[PET-OMat-S (machine-learned potential)] Ag9Au intermetallic (P4/mmm): cell volume = 178.5 Å³, number of formula units Z = 1
[SOGGA11] B3 aluminum monophosphide: unit-cell volume = 163.1 Å³, number of atoms in the cell = 8
[PET-OMat-S (machine-learned potential)] V2Ru (P-3m1): volume of the unit cell (6 atoms) = 80.54 Å³
[r2SCAN+rVV10] KP15 (P-1): cell volume V = 731.8 Å³, number of formula units Z = 2, volume per atom = 22.87 Å³
[GGA-PBEsol] SrCoOSe (Cmcm): volume of the unit cell (Z = 4) = 280.1 Å³
[GGA-PBEsol] silver monoxide (P42/mmc): cell volume V (Z = 2) = 56.97 Å³
[DFT-LDA] potassium rubidium lead oxide (KRbPb2O3) (R-3m): unit cell volume (hexagonal axes, 21 atoms) = 462.9 Å³, volume per atom = 22.04 Å³
[r2SCAN+rVV10] AuNbSbTe4 (Pnma): volume of the conventional unit cell = 793.5 Å³, number of formula units Z = 4, volume per atom = 28.34 Å³
[r2SCAN+rVV10] Ge2SiO6 (C2/m): unit-cell volume (Z = 2) = 164.2 Å³
[r2SCAN+rVV10] LiLa2AgTe4 (P-4): cell volume V = 268.6 Å³, number of atoms in the cell = 8, volume per atom = 33.58 Å³
[MACE-MPA-0 (machine-learned potential)] tantalum niobium vanadium nitride (TaNb4VN6) (P-6): cell volume V (Z = 1) = 133.9 Å³, volume per atom = 11.16 Å³
[r2SCAN+U] V2SiO5 (P-1): unit cell volume (Z = 4) = 334.1 Å³
[GGA-PBEsol] Ca2Cu2Ga (Immm): cell volume (Z = 2) = 199.8 Å³
[SevenNet-0 (machine-learned potential)] tin silicide (Sn3Si5) (I-42m): unit cell volume = 405.5 Å³, number of formula units Z = 2
[r²SCAN] Sc3SiTeSe (Imm2): unit cell volume = 266.7 Å³, number of formula units Z = 2, volume per atom = 22.23 Å³
[PET-OMat-S+D3(BJ) (machine-learned potential)] ZrSiS (P4/nmm): cell volume (6 atoms) = 99.27 Å³